DFT results

- hexagonal TaAuZn₄ [P6/mmm]: DFT (PBEsol) resistivity times mean free path, ρλ (along c) 8.800 10⁻¹⁶ Ω m², Poisson's ratio (Hill average) 0.344, longitudinal speed of sound in a polycrystal 4.122 km/s, transverse speed of sound in a polycrystal 2.009 km/s, elastic Debye temperature 273.1 K
- tetragonal Mo₂Ru₃ [I4/mmm], at the lattice parameters of V₂Ru₃: DFT (PBEsol) resistivity times mean free path, ρλ (along c) 14.39 10⁻¹⁶ Ω m²
- trigonal PtCuAl [P-3m1]: r2SCAN meta-GGA resistivity times mean free path, ρλ (along c) 9.407 10⁻¹⁶ Ω m²